r2SCAN predicts that MgSn(BO3)2 (R-3) has a u_rms,∥c(Mg, 298 K) of 0.072 Å, an rms vibrational amplitude of magnesium in a direction perpendicular to c at 298 K of 0.070 Å, a u_rms,∥c(Sn, 298 K) of 0.059 Å, an rms vibrational amplitude of tin in a direction perpendicular to c at 298 K of 0.053 Å, a u_rms,∥c(B, 298 K) of 0.072 Å and an rms vibrational amplitude of boron in a direction perpendicular to c at 298 K of 0.061 Å.

r2SCAN gives Y₂Sc₃Sn₄ (P2₁/c) a cell volume per atom of 25.2 Å³/atom.

r2SCAN+rVV10 predicts that GaRhSe3 (Pnma) (at 300 K) has a lattice thermal conductivity of 10 W/(m K), a κ_lat without phonon-isotope scattering of 11 W/(m K), a lattice thermal conductivity κL for 100 nm grains of 5.6 W/(m K), a lattice thermal diffusivity αL of 6.3 mm²/s, an isochoric heat capacity Cv of 1.65 MJ/(m³ K) and an anharmonic phonon line width in % of frequency (heat-capacity-weighted average) of 0.58.

HSE06 predicts that TaCo₂P₂ (P3̄m1) (remark: without LO-TO splitting) has a maximum zone-center phonon frequency (no LO-TO splitting) of 440 1/cm.

PET-MAD-S 1.6 (machine-learned potential) predicts that SrCaPt2Ga (Imm2) has a formation enthalpy of -0.98 eV per atom.

r2SCAN predicts that Ti₆PtSb₂ (P6̄2m) has a spectral width of the hyperbolic regime of 0.00 eV and an avg. Im ε_inter for λ from 800 to 2500 nm of 39.

r2SCAN predicts that columbite-type MgNb₂O₆ has a Pugh ratio (K/G) of 1.98, a speed of longitudinal sound waves of 7.11 km s⁻¹, a S-wave velocity VS of 3.91 km s⁻¹, an average elastic wave velocity vm of 4.35 km s⁻¹, a θD of 577 K and a κph,min of 1.6 W/(m K).

r2SCAN gives MgAu6Zn6 (P6/mmm) an unscreened Drude plasma frequency ħω_p of 6.13 eV, a smallest eigenvalue of the unscreened plasma frequency tensor of 5.76 eV, a negative of the ratio of the real to the imaginary part of the permittivity at 633 nm of 0.99, an absorptance averaged over the solar spectrum in the opaque limit of 23 %, a visible light transmittance of a 10 nm film of 20 % and a spectral width of the hyperbolic regime of 0.00 eV.

PET-MAD-S 1.6 (machine-learned potential) predicts that Mg₂ZnCd₃Se₃Te₃ (Cm) has a speed of sound (shear waves, polycrystal) of 1.851 km s⁻¹ and a Debye temperature from elastic wave velocities of 198.6 K.

PBEsol+DMFT gives CrAl₅ (P6̄2m) a calculated electronic band gap of 0.00 eV.

r2SCAN predicts that Ba₃Rh₄Ga₄ (I4̄3m) has a C11 of 118 GPa, a C12 of 62.2 GPa and a C44 of 28.5 GPa.

r2SCAN+U gives Ba₃LaMn₂O₈ (Amm2) a d ln M/d ln V of 0.36 and a bulk modulus of elasticity of 121 GPa.

r2SCAN+rVV10 predicts that Ca₄P₂Te(110) surface (I4̄2d) (terminated by a half-occupied layer of Ca, with P, Ca, Te, Ca, P, 2 Ca and P beneath, from the bulk band edges) has a surface ionization potential of 3.23 eV.

r2SCAN+rVV10 with HSE06 band edges predicts that an arsenic-site vacancy (V_As) in K₂GeAs₂ (Ibam) has a zero-phonon line for hole capture in charge state -1 of 0.86 eV, a relaxation energy for hole capture in charge state -1 of 0.26 eV, an avg. phonon energy (h⁺ capture at q = -1) of 19 meV, a HR factor S, lower limit (h⁺ capture, charge state -1) of 13.5, a classical hole capture barrier (q = -1) of 0.34 eV and a vertical emission energy for radiative hole capture by the -1 state of 0.60 eV.

revM06 predicts that BaSr2Al4O9 (R-3m) has a calculated electronic band gap of 6.87 eV.

r2SCAN predicts that a random alloy of Sc0.5Zr0.5N (Fm-3m) has an enthalpy of mixing of -39.3 meV atom⁻¹, an alloy interaction parameter of -0.315 eV per shared site, a mass density of 5.83 g/cm^3 and a deviation from Vegard's law, (V − V_Vegard)/V_Vegard of -0.1 %.

r2SCAN predicts that CaFeOSe (Cmc2₁) has a site-averaged Fe spin moment (incl. induced contributions) of 4 μ_B.

r2SCAN gives Cu₁₂AuGa₃ (P4/mmm) a resistivity–mean free path product along the worst axis of 10.4 ×10⁻¹⁶ Ω m².

HSE06 predicts that a neutral tellurium antisite on the bismuth site (Te_Bi) in Pt₂BiTe₃ (P3̄m1) (36-atom cell) has a density of states N(E) averaged over approximately EF ± 0.4 eV of 0.307 states/eV per atom.

rev-vdW-DF2 gives a neutral tungsten-site vacancy (V_W) (next to 4 Mo and 4 W) in W₂Mo (Cmmm) (24-atom cell) a density of states N(E) averaged over approximately EF ± 0.4 eV of 0.612 states/eV per atom.

PBEsol predicts that Na₂B₈O₁₃ (P2₁/c) has a formation enthalpy of -2.45 eV per atom. Experimentally, it has a formation enthalpy of -5902.8 kJ/mol (298 K).

r2SCAN+rVV10 gives Sr₃InP₃ (Cmce) a main component Vzz of the EFG tensor at In of -6.08 ×10²¹ V/m², an In quadrupolar asymmetry parameter ηQ of 0.67, a magnitude of the In quadrupole coupling constant of 114 MHz and a frequency of the uppermost In NQR line of 18.2 MHz.

r2SCAN gives Li₂In₂GeS₆ (Cc) an index of refraction for b-polarized light of 2.113, a n for E ∥ (θ = 55° from z, φ = 0° from x) of 2.191 and a n for E ∥ (θ = 35° from z, φ = 180° from x) of 2.259.

r2SCAN gives ScGeSe (P4/nmm) a cell volume per atom of 19.6 Å³/atom.